We ran r2SCAN meta-GGA on rhombohedral iron aluminum oxide Fe3AlO6 (R3m, no. 160) and found that its formation energy is -2.00 eV atom⁻¹.

We ran r2SCAN+rVV10 on BiC2O3 (C2/m) and found that its static εr is 14.9.

When YPb2NbO6 (Amm2) is calculated with vdW-DF, the directional harmonic mean hole mass ⟨1/mh*⟩⁻¹ is 0.725 m0.

In the lab, NiSeO4 (Cmcm) shows a density of 4.808 g/cm³ (NiSO4 type, 298 K, X-ray density, X-ray powder diffraction). We ran r2SCAN+rVV10 on NiSeO4 (Cmcm) and found that its ρ_calc is 4.91 g/cc, its energy relative to competing phases is -53 meV/atom and its cohesive energy (E_coh) is 4.10 eV atom⁻¹.